We ran r²SCAN-L on β-Sn (I41/amd) and found that its density of states within about 0.2 eV of the Fermi level is 0.485 states/eV per atom and its mean Fermi velocity is 12.20 10⁵ m/s.

When Sr2ZrTaO6 (Fm-3m) is calculated with r²SCAN, the density of states within about 0.2 eV of the Fermi level is 0.192 states/eV per atom.